Computed values

According to r²SCAN+rVV10, Br6 In1 K2 Pu1 (P2₁/c, monoclinic) has a magnetic moment of 0.50 μ_B/atom.